Calculated properties

Crystal; Symmetry; Theory; Theoretical gap slope with log volume [eV]; Theoretical least direct gap slope with log volume [eV]; Log moment slope with log volume
MnSn₂F₆; C2/c, No. 15; r2SCAN+U; 0.51; -0.58; 0.00